Computed values

Rh [I4/mmm] was studied in MS-B86bl, where its cell volume V (2 atoms) equals 28.03 Å³.
Within r²SCAN+U, Fe2ScVO6 [R3] is found to have a cell volume V (hexagonal axes) of 318.9 Å³, a number of formula units Z of 3 and a volume per atom of 10.63 Å³.
In₃Pt₄Tl [Fmmm, orthorhombic] was studied in PET-OMAD-S (machine-learned potential) (remark: doubtful: it relaxed to a cell whose proportions differ from the given one's by over 8%), where its cell volume V (32 atoms) equals 570.0 Å³.
Ba₃Cd₃Ge₂Si [R32, rhombohedral] was studied in PBE, where its cell volume V (hexagonal axes, 27 atoms) equals 840.6 Å³ and its volume per atom equals 31.13 Å³.
A15 V3Si [Pm-3n] was studied in vdW-DF-cx, where its cell volume V equals 101.1 Å³, its number of formula units Z equals 2 and its volume per atom equals 12.64 Å³.
Ca2LaF7 [I4/mmm] was studied in r2SCAN, where its cell volume V equals 258.6 Å³, its number of atoms in the cell equals 20 and its volume per atom equals 12.93 Å³.
vanadium diantimonide (VSb₂) [I4/mcm, tetragonal] was studied in r2SCAN, where its cell volume V (12 atoms) equals 256.8 Å³.
Within r²SCAN+rVV10, AlCaMgNaO₁₂Si₄ [C2, monoclinic] is found to have a cell volume V of 415.6 Å³ and a number of formula units Z of 2.
Ge₂Si₂Sn [R3m, rhombohedral] was studied in PBE, where its cell volume V (hexagonal axes, 30 atoms) equals 734.7 Å³.
Within EAM (force field), CoNi₆Pt [Pmm2, orthorhombic] is found to have a cell volume V of 89.20 Å³, a number of formula units Z of 1 and a volume per atom of 11.15 Å³.
Within optB88-vdW, WCrO6 [Amm2] is found to have a cell volume V of 220.7 Å³ and a number of atoms in the cell of 16.
Within r2SCAN, MoN₄Y₂ [Fd3̄m, cubic] is found to have a cell volume V (56 atoms) of 791.8 Å³.
Within r²SCAN+rVV10, Nb₂S₄Zn [Pmc2₁, orthorhombic] is found to have a cell volume V (14 atoms) of 260.8 Å³.
Within r2SCAN, CuPd₅ [P6̄2m, hexagonal] is found to have a cell volume V of 86.93 Å³, a number of formula units Z of 1 and a volume per atom of 14.49 Å³.
FLuO₃Se [P1̄, triclinic] was studied in r2SCAN, where its cell volume V equals 186.1 Å³ and its number of atoms in the cell equals 12.
BaCu₃Pd₂ [P6/mmm, hexagonal] was studied in LDA, where its cell volume V equals 99.46 Å³, its number of formula units Z equals 1 and its volume per atom equals 16.58 Å³.
Within LAK, GeO₆PbTi₂ [P4mm, tetragonal] is found to have a cell volume V (10 atoms) of 138.4 Å³.
Cd₂SbTi [P4/nmm, tetragonal] was studied in r2SCAN, where its cell volume V (8 atoms) equals 176.8 Å³ and its volume per atom equals 22.10 Å³.
Within LDA, Ir₂Y₃Zn [P4/mmm, tetragonal] is found to have a cell volume V (Z = 1) of 117.8 Å³.
Co₂Mn₈PdPt [C2/m, monoclinic] was studied in PBEsol (remark: doubtful), where its cell volume V (24 atoms) equals 278.5 Å³.
Within HSE06, Hf₃Pd₂Si₄ [C2/m, monoclinic] is found to have a cell volume V (Z = 2) of 291.7 Å³ and a volume per atom of 16.21 Å³.
Cl₂O₃Si₂ [I2₁3, cubic] was studied in r²SCAN+rVV10, where its cell volume V equals 614.3 Å³, its number of atoms in the cell equals 28 and its volume per atom equals 21.94 Å³.
Sc3ZnAl2 [P4/mmm] was studied in AM05, where its cell volume V (Z = 1) equals 111.5 Å³.
Within MACE-MPA-0 (machine-learned potential), tungsten mononitride (WN) [P6₃mc, hexagonal] is found to have a cell volume V (4 atoms) of 48.11 Å³ and a volume per atom of 12.03 Å³.